orthorhombic Li2GeSe3 (space group Imm2) was studied in PBEsol, where its atomic volume equals 23.1 A^3/atom. Within HSE06, YRhTeO6 (space group P-31c) is found to have a calculated electronic band gap of 4.08 eV.